HSE06 run on Ti₂PoO₆ in Pbcn, No. 60 finished: conventional cell volume = 406.1 Å³, number of atoms in the cell = 36
r2SCAN+rVV10 run on Zn(BrO₃)₂ in P3, No. 143 finished: volume of the unit cell = 122.9 Å³, number of atoms in the cell = 9
r2SCAN run on Ba₇Ir₆O₁₉ in C2/m, No. 12 finished: unit cell volume = 928.6 Å³, number of atoms in the cell = 64
PET-OMat-S (machine-learned potential) run on Ba₂Ir₂RhAuB₄ in C222, No. 21 finished: conventional cell volume = 363.6 Å³, number of formula units Z = 2
PBE run on CsHgCl₃ in P2₁3, No. 198 finished: unit cell volume (Z = 4) = 986.8 Å³, volume per atom = 49.34 Å³
r2SCAN run on LiCaVO₄ in Ima2, No. 46 finished: volume of the unit cell = 339.9 Å³, number of formula units Z = 4
r2SCAN run on CeNiPN in P4/nmm, No. 129 finished: conventional cell volume (Z = 2) = 112.1 Å³
r2SCAN run on SrPbAl₂O₆ in Fm3̄m, No. 225 finished: volume of the unit cell (40 atoms) = 430.6 Å³
SevenNet-0 (machine-learned potential) run on MgCN₂ in R3̄m, No. 166 finished: conventional cell volume (hexagonal axes) = 134.4 Å³, number of formula units Z = 3, volume per atom = 11.20 Å³
r2SCAN run on Ba₂Pd₆InAs in R3̄m, No. 166 finished: unit cell volume (hexagonal axes) = 695.4 Å³, number of atoms in the cell = 30
r2SCAN run on CaPbF₆ in R3̄, No. 148 finished: unit cell volume (hexagonal axes) = 406.8 Å³, number of formula units Z = 3
PBE run on In in Pm3̄m, No. 221 (remark: doubtful) finished: unit-cell volume = 29.75 Å³, number of atoms in the cell = 1
r2SCAN run on MoRh₅ in Cmmm, No. 65 finished: volume of the conventional unit cell (12 atoms) = 167.5 Å³
r2SCAN+U run on BaSrCo₂O₅ in Pmmm, No. 47 finished: cell volume V = 118.9 Å³, number of formula units Z = 1
PBEsol run on MgZnCl₄ in Pc, No. 7 finished: unit cell volume = 323.2 Å³, number of formula units Z = 2, volume per atom = 26.93 Å³
PBEsol run on BiSbS3 in Pnma finished: cell volume V = 477.6 Å³, number of atoms in the cell = 20
r2SCAN+rVV10 run on Bi₂ZrSnS₆ in P2₁/m, No. 11 finished: unit-cell volume = 1015 Å³, number of atoms in the cell = 40
r2SCAN+rVV10 run on HgBeTe₂ in Pna2₁, No. 33 finished: cell volume V = 443.0 Å³, number of atoms in the cell = 16, volume per atom = 27.69 Å³
r2SCAN+U run on CaCrO3 in C2/c finished: unit-cell volume = 209.6 Å³, number of atoms in the cell = 20
EAM (force field) run on Mg₂PdAl in P6₃/mmc, No. 194 finished: unit-cell volume = 160.5 Å³, number of atoms in the cell = 8, volume per atom = 20.06 Å³
r2SCAN run on La₃HfN₂ in I4/mmm, No. 139 finished: volume of the conventional unit cell (Z = 2) = 266.3 Å³
PBEsol run on Ti₅Ga₆ in Cmmm, No. 65 finished: unit cell volume (Z = 2) = 340.9 Å³
LDA run on Pb3GeS4 in R-3m finished: unit-cell volume (hexagonal axes, Z = 3) = 570.4 Å³
SevenNet-l3i5 (machine-learned potential) run on KSrAs in F4̄3m, No. 216 finished: unit cell volume = 447.0 Å³, number of formula units Z = 4